Calculated properties

Ga₅PtHf in No. 123
functional: r2SCAN meta-GGA
EFG V_zz (Hf): -6.68 ×10²¹ V/m²
hafnium electric field gradient (EFG) asymmetry parameter: 0.00
Hf quadrupolar coupling constant C_Q (absolute value): 544 MHz
position of the highest-frequency peak in the hafnium NQR spectrum: 117 MHz

CuRu₂La₃ in No. 123
functional: r2SCAN meta-GGA
average Bader volume per La atom: 21.7 Å3
average Bader volume per Ru atom: 24.9 Å3
average Bader volume per Cu atom: 23.3 Å3

MgPd6Pt5 in Cmmm
functional: r2SCAN meta-GGA
optical absorption per unit volume of a small spherical particle in water between 400 and 700 nm: 14 μm²/μm³
optical absorption per unit volume of a small spherical particle in water between 700 and 1350 nm: 2.5 μm²/μm³

V3PdPt12 in P4/mmm
functional: r2SCAN meta-GGA
average volume per atom: 15 Å^3/atom

m-hafnium(IV) oxide, Hf vacancy defect paired with an O vacancy defect
functional: r2SCAN meta-GGA
remark: the host may rearrange around v_Hf–v_O(+2); a lower state of v_Hf–v_O(+2) may be missing; the host may rearrange around v_Hf–v_O(+1)
transition level ε(+/2+) measured from the VBM: -0.03 eV

Ag₂Ba₄O₇ in No. 14
functional: r2SCAN+U
net spin moment: 0.0 μB/atom

cubanite (CuFe2S3) in Pnma
functional: r2SCAN with spin–orbit coupling
orbital moment of Fe for c-axis magnetisation: 0.043 μB
μ_orb of Fe (spins ∥ b): 0.037 μB

Li6TeO6 in R-3, electrons
functional: r2SCAN with spin–orbit coupling
S at carrier concentration 1e+18 cm⁻³ and T = 300 K: -428 μV K⁻¹
S at carrier concentration 1e+19 cm⁻³ and T = 300 K: -235 μV K⁻¹
S at carrier concentration 1e+20 cm⁻³ and T = 300 K: -81 μV K⁻¹

CsNO3 in P31
functional: r2SCAN meta-GGA
electron DOS mass m_de: 9.5 mₑ
effective density of states in the conduction band at 300 K: 7.4e+20 per cm³
spacing of the two lowest CBs: 0.00 eV
DOS effective mass m*_DOS (holes): 42 mₑ
effective DOS N_v (T = 300 K): 6.8e+21 per cm³
energy separation between the two highest valence bands: 0.00 eV

SnLiI₃ in No. 36
functional: HSE06 hybrid DFT
net spin moment: 0.0 μB/atom

IrGa2 in Cmcm, neutral Ga vacancy, site 8f at 0 0.44 0.61, Ga-rich
functional: r2SCAN meta-GGA
unrelaxed E_form: 2.46 eV
change in net magnetic moment: 0.0 μB

molybdic anhydride (MoO₃) in No. 33, at 300 K
functional: r2SCAN meta-GGA
lattice thermal conductivity: 4.9 W/mK
lattice thermal conductivity κ_l in the absence of isotopic disorder: 5.0 W/mK
lattice thermal conductivity at a grain size of 100 nm: 4.3 W/mK
lattice thermal diffusivity α_L: 2.2 mm²/s
isochoric volumetric heat capacity: 2.22 MJ/(m³ K)
mode-heat-capacity-weighted average anharmonic linewidth as a percentage of frequency: 2.3

Ba2CoWO6 in Fm-3m
functional: r2SCAN+U
energy offset ΔE to the next same-spin valence band: 0.01 eV

TiInCu₃Se₄ in No. 11
functional: r2SCAN meta-GGA
average Bader charge of Cu: 0.35 e
average Bader charge of In: 0.71 e
average Bader charge of Ti: 1.60 e
average Bader charge of Se: -0.84 e

Ga₃Cu₃SiSe₈ in No. 81, Si-site Al, in the growth that favours it most
functional: r2SCAN with HSE06 band edges
formation energy at the VBM for charge state 0: 0.60 eV
formation energy at the VBM for charge state -1: 0.68 eV

Pt₂Ca₄N in No. 139
functional: r2SCAN meta-GGA
average Bader volume per Ca atom: 14.0 Å3
average Bader volume per Pt atom: 42.8 Å3
average Bader volume per N atom: 17.5 Å3